DFT results

Au₃Mn in contact with amorphous HfO₂
functional: r2SCAN meta-GGA
remark: a learned potential made the glass; this method failed a lab check: effective work function on HfO₂
gate electrode EWF: 4.63 eV